DFT results

Within DFT (r2SCAN), RaPbSi2O6 (space group Cmcm) (at 300 K) is found to have a median phonon lifetime (heat-carrying modes, minimum-κ direction) of 8.9 ps.